Calculated properties

Calculations on strontium magnesium bismuth iodide (SrMgBiI) (space group #166) with r2SCAN shifted to the HSE06 gap with spin–orbit coupling yield a computed onset–gap separation (E<sub>onset</sub> − E<sub>gap</sub>) of 0.28 eV, a direct-transition absorption onset at α = 10 × 10⁴ cm⁻¹ of 2.55 eV, an α at 589 nm (direct transitions only) of 5.5 per μm and a η<sub>max</sub> of an ideal 0.5 μm thick solar cell (direct transitions only) of 24.4 %. With r2SCAN with HSE06's shift, we obtain for amorphous Ga-Hf-O (cation ratio Ga:Hf = 94:6) (remark: a learned potential made the glass) an index of refraction at 633 nm of 1.910. Calculations on holes in 2H-tungsten diselenide with r2SCAN with spin–orbit coupling (remark: The undoped crystal's own electrons and holes change the coefficient by 10 μV/K or more up to 10¹⁸ per cm³ at 900 K, and the second set's often at heavier doping and lower temperature too. Those values hang on the gap, and on giving electrons and holes the same relaxation time. r2SCAN usually makes a gap too narrow. HSE06 gives these bands a gap of 1.40 eV) yield a Seebeck coefficient at 900 K and a carrier concentration of 1e+18 cm⁻³ of 571 uV/K, a Seebeck coefficient at 900 K and a carrier concentration of 1e+19 cm⁻³ of 465 uV/K, a Seebeck coefficient at 900 K and a carrier concentration of 1e+20 cm⁻³ of 274 uV/K and a Seebeck coefficient at 900 K and a carrier concentration of 1e+21 cm⁻³ of 103 uV/K. With r2SCAN+rVV10 with HSE06 band edges, we obtain for a Si atom occupying an Al lattice site in silver copper aluminum telluride (AgCuAl<sub>2</sub>Te<sub>4</sub>) (space group #121) (at the defect's most favorable μ limit) a defect formation energy at mid-gap of 0.94 eV. With r²SCAN, we obtain for scandium rhenium silicide (Sc<sub>2</sub>Re<sub>3</sub>Si<sub>4</sub>) (space group #92) a Sc 3d PDOS per atom integrated over occupied states of 2.0, a band center ε_3d − E<sub>F</sub> of occupied Sc states of -2.79 eV, a Re 5d PDOS per atom integrated over occupied states of 6.3, a band center ε_5d − E<sub>F</sub> of occupied Re states of -3.08 eV, a Si 3p PDOS per atom integrated over occupied states of 2.9 and a band center ε_3p − E<sub>F</sub> of occupied Si states of -4.35 eV. Calculations on Ba<sub>4</sub>P<sub>2</sub>FBr (space group #10) with GGA-PBEsol yield a B<sub>0</sub> of 29 GPa. With GGA-PBEsol, we obtain for NbCo<sub>4</sub>Al intermetallic (space group #216) an average DOS within approximately ±0.2 eV of the Fermi level of 1.233 states/eV per atom, a Voigt–Reuss–Hill shear modulus of 101.4 GPa, a Young's modulus (Voigt–Reuss–Hill average) of 266.8 GPa, an elastic modulus C<sub>11</sub> of 349.9 GPa, an elastic modulus C<sub>12</sub> of 187.2 GPa and an elastic modulus C<sub>44</sub> of 117.5 GPa. Calculations on Sc4Ag2PdAl (space group R-3m) with GGA-PBEsol (remark: without LO-TO splitting) yield a highest phonon wavenumber at q = 0 (without LO–TO splitting) of 282 cm⁻¹. With WC, we obtain for CuPt-ordered In<sub>0.5</sub>Ga<sub>0.5</sub>P (remark: doubtful: it includes the strain energy of another functional's geometry) an energy relative to the P-4m2 phase of 8.81 meV/atom. Calculations on vanadium nitride (V<sub>4</sub>N) (space group #65) with RPA@r2SCAN yield an E<sub>f</sub> of -0.57 eV atom⁻¹. Calculations on PaNp2S6 (space group Immm) with r²SCAN yield a Bader partial charge averaged over Pa sites of 2.37 e, a Bader partial charge averaged over Np sites of 2.02 e and a Bader partial charge averaged over S sites of -1.07 e. With r²SCAN, we obtain for magnesium nickel germanide (Mg<sub>2</sub>Ni<sub>2</sub>Ge<sub>3</sub>) (space group #12) a real part of the dielectric constant at a wavelength of 633 nm of -2.2 and an optical dielectric constant (imaginary part, 633 nm) of 20. With r²SCAN, we obtain for magnesium cadmium sulfide (MgCd<sub>2</sub>S<sub>3</sub>) (space group #36) a c-axis electron effective mass of 0.22 m_0, an electron effective mass along b of 0.23 m_0 and an electron effective mass along a of 0.24 m_0. Calculations on barium molybdenum telluride (BaMo<sub>6</sub>Te<sub>8</sub>) (space group #148) with r2SCAN+rVV10 yield a reflectivity for light of wavelength 450 nm of 43 %, a reflectivity for light of wavelength 550 nm of 41 %, a reflectivity for light of wavelength 633 nm of 40 % and a reflectivity for light of wavelength 650 nm of 39 %. With r²SCAN, we obtain for RbBiHgF6 (space group P312) a minimum Bi–F interatomic distance of 2.27 Å, a minimum Hg–F interatomic distance of 2.32 Å and a minimum Rb–F interatomic distance of 2.85 Å. Calculations on V4C3 (space group Cmmm) with r²SCAN yield a product of resistivity and electron mean free path along the least favourable axis of 16.3 ×10⁻¹⁶ Ω m². Calculations on chromium nickel antimonide (CrNi<sub>3</sub>Sb<sub>4</sub>) (space group #164) with r²SCAN yield a 400–700 nm absorption cross section per volume of a sphere in water in the small-particle limit of 17 μm²/μm³ and a 700–1350 nm absorption cross section per volume of a sphere in water in the small-particle limit of 5.8 μm²/μm³. Calculations on antifluorite dimagnesium carbide with GGA-PBEsol yield an E<sub>f</sub> of 0.23 eV atom⁻¹. With r2SCAN+rVV10 with HSE06 band edges, we obtain for a Ti atom occupying a Si lattice site in orthorhombic silicon disulfide (space group #72) an unpaired-electron count n<sub>unp</sub> at a net charge of 0 of 0.00 and an unpaired-electron count n<sub>unp</sub> at a net charge of -1 of 1. Calculations on ordered NbSe<sub>0.5</sub>S<sub>1.5</sub> (space group #166) with r2SCAN+rVV10 yield a minimum Nb–S interatomic distance of 2.48 Å and a minimum Nb–Se interatomic distance of 2.60 Å. With r2SCAN+U, we obtain for scandium zirconium molybdenum oxide (ScZrMoO<sub>6</sub>) (space group #102) (calculated at 600 K) a 100 × F<sub>cubic</sub>/F<sub>harmonic</sub> at classical thermal displacements of 21, a 4ph percentage of the scattering rate of heat-carrying modes of 17 and a wave-like tunneling share of κ<sub>L</sub> in percent of 32. Calculations on Ta<sub>4</sub>Nb<sub>5</sub>Pt<sub>2</sub> intermetallic (space group #12) with r²SCAN yield a Fermi-level DOS including spin-orbit effects of 0.67 per eV per atom and a cohesive energy with SOC of 6.85 eV atom⁻¹. Calculations on Na3MgMn2O6 (space group P1) with r2SCAN+U yield a conduction-band effective mass of 4.40 m_0. With r2SCAN shifted to the HSE06 gap, we obtain for BeP2 (space group C2/c) a computed onset–gap separation (E<sub>onset</sub> − E<sub>gap</sub>) of 0.64 eV, a direct-transition absorption onset at α = 10 × 10⁴ cm⁻¹ of 3.28 eV, an α at 589 nm (direct transitions only) of 0.75 per μm and a η<sub>max</sub> of an ideal 0.5 μm thick solar cell (direct transitions only) of 14.7 %. With r²SCAN, we obtain for cesium niobium chloride (CsNb<sub>4</sub>Cl<sub>11</sub>) (space group #51) a cesium electric field gradient (V<sub>zz</sub>) of -0.83 ×10²¹ V/m², an asymmetry parameter η of the Cs EFG tensor of 0.77, a magnitude of C<sub>Q</sub>(Cs) of 0.069 MHz and a highest-frequency Cs NQR line of 0.014 MHz. Calculations on the (101) surface of ScPtSi (space group Pnma) (ending in Sc2PtSi over Pt) with r²SCAN yield a workfunction of 3.55 eV. Calculations on silver indium selenide (AgIn<sub>5</sub>Se<sub>8</sub>) (space group #111) with HSE06 with spin–orbit coupling yield an a-axis Seebeck coefficient α<sub>a</sub> (undoped, T = 900 K) of -411 uV/K and an undoped thermopower at 900 K with ∇T along c of -646 uV/K. With HSE, we obtain for an O atom occupying an I lattice site in lead bromide iodide (PbIBr) (space group #62) (remark: further charges may be stable) a (0/-) acceptor level above the valence band of 0.50 eV and a (0/-) acceptor level below the conduction band of 2.76 eV. Calculations on magnesium silicide (Mg<sub>9</sub>Si<sub>5</sub>) (space group #176) with HSE yield a computed smallest direct gap of 0.45 eV. With PET-OMat-S (machine-learned potential), we obtain for Ti<sub>5</sub>Tl<sub>3</sub> intermetallic (space group #65) a mean atomic volume of 19.3 Å³/atom. Calculations on thallium scandium fluoride (Tl<sub>3</sub>ScF<sub>6</sub>) (space group #225) with r2SCAN shifted to the HSE06 gap yield a static index of refraction (electronic only) of 1.79, an electronic dielectric constant of 3.20, an index of refraction at 589 nm of 1.83, a constringence of 25, a direct-transition absorption onset at α = 1 × 10⁴ cm⁻¹ of 4.38 eV and a computed onset–gap separation (E<sub>onset</sub> − E<sub>gap</sub>) of 0.37 eV. Calculations on the (111) surface of Zr<sub>2</sub>Ni<sub>6</sub>Cu intermetallic (space group #12) (without spin polarization) with r²SCAN yield an E<sub>surf</sub> of 2.40 J m-2.